First-principles data

BaAsSe₃ (P2₁/c), substitutional P impurity at the Se site (P_{Se}), Wyckoff 4e, fractional coordinates (0.36, 0.5, 0.27), defect formation energy minimized over allowed chemical potentials
functional: r2SCAN+rVV10 with HSE06 band edges
E_f(q = +1, E_F = E_VBM): 1.97 eV
E_f(q = 0, E_F = E_VBM): 2.33 eV
E_f(q = -1, E_F = E_VBM): 3.56 eV

AgPO₃(001) surface (P2₁/c), outermost layer Ag, subsurface O, from the bulk band edges
functional: HSE06
surface ionization potential: 7.91 eV